Computed values

rSCAN gives the rhenium iron germanide ReFeGe (P6₃/mmc, no. 194) (remark: another spin order may be lower) a magnetic moment per formula unit of 2.98 μB.
HSE06 predicts that Fe₂Co intermetallic (I4/mmm, no. 139) has a magnetic moment per formula unit of 7.86 μB.
r2SCAN+U gives the calcium iron oxide Ca₂Fe₂O₅ (Pbam, no. 55) a magnetic moment per formula unit of 0.00 μB.
r2SCAN gives AlW(PO₄)₃ (R3̄, no. 148) a magnetic moment per formula unit of 0.00 μB.